{"formula": "Y4CoNi3", "sg": "#25", "xc": "r²SCAN", "elastic constant C11 [GPa]": 104, "elastic constant C12 [GPa]": 62.4, "elastic constant C13 [GPa]": 60.3, "elastic constant C22 [GPa]": 110, "elastic constant C23 [GPa]": 65.9, "elastic constant C33 [GPa]": 77.5}
{"formula": "Ca3AgAu2In3", "sg": "#189", "xc": "r²SCAN", "elastic constant C11 [GPa]": 94.1, "elastic constant C12 [GPa]": 42.0, "elastic constant C13 [GPa]": 51.1, "elastic constant C33 [GPa]": 63.4, "elastic constant C44 [GPa]": 34.1}
{"formula": "SrIr4Ga2Ge4", "sg": "I-42m", "xc": "r²SCAN", "elastic constant C11 [GPa]": 263, "elastic constant C12 [GPa]": 64.2, "elastic constant C13 [GPa]": 107, "elastic constant C33 [GPa]": 295, "elastic constant C44 [GPa]": 106, "elastic constant C66 [GPa]": 58.8}
{"formula": "Ta3IrN", "sg": "#63", "xc": "r²SCAN", "elastic constant C11 [GPa]": 426, "elastic constant C12 [GPa]": 221, "elastic constant C13 [GPa]": 209, "elastic constant C22 [GPa]": 413, "elastic constant C23 [GPa]": 223, "elastic constant C33 [GPa]": 461}
{"formula": "PdAs2", "sg": "#15", "xc": "r²SCAN", "elastic constant C46 [GPa]": -20.7}
{"formula": "C6H6CoNO3P", "sg": "#2", "xc": "r2SCAN+rVV10", "elastic constant C11 [GPa]": 32.5, "elastic constant C12 [GPa]": 11.1, "elastic constant C13 [GPa]": 10.9, "elastic constant C22 [GPa]": 61.8, "elastic constant C23 [GPa]": 13.3, "elastic constant C33 [GPa]": 29.4}
{"formula": "BaC8", "sg": "#70", "xc": "r²SCAN", "elastic constant C44 [GPa]": 14.4, "elastic constant C55 [GPa]": 10.6, "elastic constant C66 [GPa]": 290}
{"formula": "Hf4NiCuP2", "sg": "#6", "xc": "r²SCAN", "elastic constant C46 [GPa]": 12.6}
{"formula": "ScCo2SiB", "sg": "#107", "xc": "r²SCAN", "elastic constant C11 [GPa]": 347, "elastic constant C12 [GPa]": 130, "elastic constant C13 [GPa]": 118, "elastic constant C33 [GPa]": 291, "elastic constant C44 [GPa]": 132, "elastic constant C66 [GPa]": 173}
{"formula": "La2Ni4GeAs3", "sg": "P-4m2", "xc": "r²SCAN", "elastic constant C11 [GPa]": 196, "elastic constant C12 [GPa]": 80.5, "elastic constant C13 [GPa]": 93.9, "elastic constant C33 [GPa]": 186, "elastic constant C44 [GPa]": 70.4, "elastic constant C66 [GPa]": 50.4}
{"formula": "Ti4Pd15Au", "sg": "P4/mmm", "xc": "r²SCAN", "elastic constant C11 [GPa]": 265, "elastic constant C12 [GPa]": 152, "elastic constant C13 [GPa]": 150, "elastic constant C33 [GPa]": 262, "elastic constant C44 [GPa]": 99.3, "elastic constant C66 [GPa]": 114}
{"formula": "Ca2ScSbO6", "sg": "#12", "xc": "r²SCAN", "elastic constant C44 [GPa]": 91.7, "elastic constant C55 [GPa]": 100, "elastic constant C66 [GPa]": 71.4, "elastic constant C15 [GPa]": 1.0, "elastic constant C25 [GPa]": -15.8, "elastic constant C35 [GPa]": -20.3}